Simulation summary

With r2SCAN meta-GGA, we obtain for monoclinic HfAg$_2$RbF$_8$ [C2/m] a magnetization of 0.053 T.
With r2SCAN+U+rVV10, we obtain for CsTlV2Br8 [R-3] a magnetization of 0.11 T.
With r2SCAN meta-GGA, we obtain for double perovskite IrCuLa$_2$O$_6$ [P$\bar{1}$] a magnetization of 0.19 T and a P(E$_F$) of -100 %.
With r2SCAN+rVV10, we obtain for monoclinic URb$_2$Cs$_3$S$_6$ [C2/m] a magnetization of 0.028 T and a P(E$_F$) of -99 %.
Calculations on MnAl2AsO8 [Cmmm] with r2SCAN+U yield a magnetization of 0.25 T and a P(E$_F$) of 45 %.
Calculations on orthorhombic VNiK$_2$S$_4$ [Fddd] with r2SCAN meta-GGA yield a magnetization of 0.059 T.
Calculations on rhombohedral ReAg$_6$Br$_{12}$ [R$\bar{3}$] with r2SCAN+rVV10 yield a magnetization of 0.024 T and a P(E$_F$) of 67 %.
With r2SCAN meta-GGA, we obtain for cubic SnRuCoNb [F$\bar{4}$3m] a magnetization of 0.38 T.
With r2SCAN meta-GGA, we obtain for tetragonal Mn$_5$Si$_3$ [I4/mcm] a magnetization of 1.61 T and a P(E$_F$) of -13 %.
With r2SCAN meta-GGA, we obtain for V4CrRu5 [P4/mmm] a magnetization of 0.096 T and a P(E$_F$) of 28 %.
With r2SCAN+U, we obtain for HfVO4 [I41md] a magnetization of 0.17 T.
Calculations on triclinic Al$_2$Sc$_{13}$ [P$\bar{1}$] with r2SCAN meta-GGA yield a magnetization of 0.022 T and a P(E$_F$) of -1 %.
Calculations on tetragonal distrontium iridium tetroxide (Sr$_2$IrO$_4$) [I4/mmm] with r2SCAN meta-GGA yield a magnetization of 0.11 T and a P(E$_F$) of -64 %. Experimentally, Sr2IrO4 (K2NiF4 type) has a saturation moment per atom of 0.02 μB (in a saturating field, weak ferromagnetism of canted antiferromagnet, isothermal magnetisation).
Calculations on orthorhombic Al$_4$MnSr [Pmma] with r2SCAN meta-GGA yield a magnetization of 0.25 T and a P(E$_F$) of -61 %.
Calculations on C12H12Eu2O16 [P-1] with r2SCAN+rVV10 yield a magnetization of 0.33 T.
Calculations on monoclinic CrAg$_3$Cl$_2$F$_6$ [C2/m] with r2SCAN+U yield a magnetization of 0.062 T and a P(E$_F$) of 85 %.
Calculations on hexagonal CuCo$_4$La [P$\bar{6}$m2] with r2SCAN meta-GGA yield a magnetization of 0.77 T and a P(E$_F$) of -57 %.
With r2SCAN meta-GGA, we obtain for Cs3Ca(AsO4)2 [C2/m] a magnetization of 0.044 T.
With r2SCAN meta-GGA, we obtain for Sc2CuIn3 [Pmm2] a magnetization of 0.010 T and a P(E$_F$) of -9 %.
With r2SCAN+rVV10, we obtain for cubic RhCs$_2$Cl$_6$ [Fm$\bar{3}$m] a magnetization of 0.045 T.
Calculations on trigonal NiAg$_2$K$_3$Cl$_8$ [P$\bar{3}$m1] with r2SCAN+U+rVV10 yield a magnetization of 0.032 T and a P(E$_F$) of 100 %.
Calculations on triclinic CrCdO$_3$ [P$\bar{1}$] with r2SCAN+U yield a magnetization of 0.41 T.
Calculations on monoclinic GdTl$_3$I$_6$ [C2] with r2SCAN+rVV10 yield a magnetization of 0.18 T.
With r2SCAN meta-GGA, we obtain for tetragonal Ni$_{12}$CoCr$_3$ [P4/mmm] a magnetization of 0.92 T and a P(E$_F$) of -2 %.